Computed values

Re2FeB2 (No. 71) / a learned potential, on a structure that the potential relaxed and DFT didn't / mean atomic volume of the structure optimised with a machine-learned potential and not with DFT: 9.86 Å3/atom / ΔE_f with both energy and relaxation from an ML potential instead of DFT: -0.187 eV atom⁻¹ / MLIP energy above competing phases (MLIP-relaxed structure, no DFT relaxation): 79 meV per atom
Rb2ThF6 (No. 189) / r2SCAN+rVV10 / net spin moment: 0.0 μ_B/atom
K4SeS (No. 123) / PET-OMAD-S (machine-learned potential) / bulk elastic modulus: 18 GPa
LaCo3Ni2 (P6/mmm) / r2SCAN / ρ_calc: 8.39 g/cm³ / energy above the convex hull of competing phases: 101 meV per atom / cohesive energy per atom: 4.61 eV atom⁻¹ / density of states at the Fermi level: 0.90 per eV per atom
FrRbHfF6 (Cm) / r2SCAN / ρ_calc: 4.89 g/cm³ / energy above the convex hull of competing phases: 44 meV per atom
TaAg4W3 (No. 229) / PBE / electronic DOS in a window of about ±0.4 eV centered on the Fermi energy: 1.081 states/eV per atom
InAlO3 (No. 160), +2.4% (0001) biaxial strain / PBEsol / electron effective mass: 0.25 m_0
HgZnS2 (No. 156) / PBE / theoretical band gap E_g: 0.4 eV